Computed values

Q: What does PET-MAD-S 1.6+D3(BJ) (machine-learned potential) give for Hg2MgTe3 (space group Imm2)?
A: The unit cell volume is 411.3 Å³, the number of atoms in the cell is 12 and the volume per atom is 34.27 Å³.

Task: estimate the DFT-r2SCAN result for Al3GaIr2 (space group Pmc21).
Answer: cell volume V 177.7 Å³ and number of formula units Z 2

Q: What does HSE12s give for Tl4SbBi3 (space group P-43m)?
A: The unit cell volume (8 atoms) is 317.9 Å³.

Task: estimate the SevenNet-0+D3(BJ) (machine-learned potential) result for Ga2AlAs2Sb (space group Imm2).
Answer: unit-cell volume 295.9 Å³ and number of formula units Z 2

Q: What does DFT-r2SCAN give for AuGaMg3 (space group C2/m)?
A: The unit-cell volume (Z = 4) is 393.2 Å³.

Q: What does DFT-r2SCAN give for F12Mn4Rb3 (space group Pmmm)?
A: The cell volume (19 atoms) is 283.9 Å³ and the volume per atom is 14.94 Å³.

Q: What does MACE-MPA-0+D3(BJ) (machine-learned potential) give for Mo2Se3Te (space group P3m1)?
A: The conventional cell volume is 128.1 Å³ and the number of formula units Z is 1.

Task: estimate the DFT-r2SCAN result for In3N3Y4Zr2 (space group C2/c).
Answer: volume of the unit cell (48 atoms) 950.9 Å³

Q: What does DFT-r2SCAN give for Al2Ni2Zn (space group P-3m1)?
A: The unit cell volume (Z = 1) is 67.55 Å³.

Task: estimate the DFT-r2SCAN result for IrO2 (space group P42/mnm).
Answer: volume of the unit cell (Z = 2) 63.72 Å³

Task: estimate the B3LYP result for tetragonal InSe2Tl (space group I4/mcm).
Answer: cell volume V (Z = 4) 511.0 Å³

Q: What does SevenNet-0 (machine-learned potential) give for Ag3La2Ni (space group Pmm2)?
A: The cell volume V (6 atoms) is 143.9 Å³.

Task: estimate the DFT-r2SCAN result for HHf4Sb2 (space group I4/mmm).
Answer: volume of the unit cell 265.4 Å³ and number of atoms in the cell 14

Q: What does r²SCAN+rVV10 give for In2S4Sr (space group Fddd)?
A: The conventional cell volume is 5761 Å³, the number of formula units Z is 32 and the volume per atom is 25.72 Å³.

Q: What does r²SCAN+D3(BJ)-ATM give for GeO8Zn6 (space group Fm-3m)?
A: The volume of the conventional unit cell is 608.5 Å³ and the number of atoms in the cell is 60.

Q: What does PET-OMAD-S+D3(BJ) (machine-learned potential) give for HgS (space group Pnma) (remark: doubtful: it relaxed to a cell whose proportions differ from the given one's by over 8%)?
A: The unit cell volume (Z = 4) is 175.2 Å³.

Task: estimate the PET-MAD-S 1.6 (machine-learned potential) result for Ca2CsKSb2 (space group Pmmm).
Answer: volume of the conventional unit cell (6 atoms) 274.1 Å³

Q: What does DFT-PBEsol give for AlGaNSb (space group Pmm2)?
A: The volume of the unit cell (Z = 1) is 73.56 Å³.

Q: What does DFT-r2SCAN give for SiSn2Ta5 (space group I4/mcm)?
A: The volume of the conventional unit cell is 570.9 Å³ and the number of atoms in the cell is 32.

Q: What does DFT-r2SCAN give for HNV2 (space group R-3m)?
A: The unit cell volume (hexagonal axes, Z = 3) is 96.00 Å³.

Q: What does PET-OMat-S (machine-learned potential) give for ScCuMnGe2 (space group I-4m2)?
A: The conventional cell volume (10 atoms) is 162.5 Å³.

Q: What does rev-vdW-DF2 give for Pt2SnTaTe8 (space group P2/m)?
A: The unit cell volume is 333.6 Å³ and the number of atoms in the cell is 12.

Task: estimate the DFT-HSE06 result for AgHf13O42Zn14 (space group P1).
Answer: unit cell volume 809.9 Å³ and number of atoms in the cell 70

Q: What does DFT-HSE06 give for GeO8Pt3 (space group P2/m)?
A: The volume of the unit cell (12 atoms) is 123.7 Å³ and the volume per atom is 10.31 Å³.

Q: What does MEAM (force field) give for Ag (space group Im-3m)?
A: The unit-cell volume (2 atoms) is 33.01 Å³ and the volume per atom is 16.51 Å³.

Task: estimate the rVV10 result for PtS2SeSnTe (space group P1).
Answer: unit cell volume (12 atoms) 293.1 Å³

Task: estimate the PET-OMat-S (machine-learned potential) result for Be2CdTe6Zn3 (space group P3m1).
Answer: conventional cell volume 339.6 Å³, number of atoms in the cell 12 and volume per atom 28.30 Å³

Q: What does DFT-r2SCAN give for B2 IRb?
A: The volume of the conventional unit cell (2 atoms) is 87.11 Å³.

Q: What does r²SCAN+rVV10 give for LaPdSr (space group Cmcm)?
A: The conventional cell volume is 414.2 Å³, the number of atoms in the cell is 12 and the volume per atom is 34.52 Å³.

Task: estimate the DFT-PBEsol result for Cl4In2Sn (space group C2/m).
Answer: volume of the unit cell 462.0 Å³ and number of formula units Z 2

Task: estimate the r²SCAN+rVV10 result for Mo5NiP2 (space group I4/mcm).
Answer: volume of the unit cell 437.1 Å³ and number of atoms in the cell 32

Task: estimate the DFT-r2SCAN result for ZrVGe (space group P4/nmm).
Answer: volume of the conventional unit cell 102.0 Å³ and number of atoms in the cell 6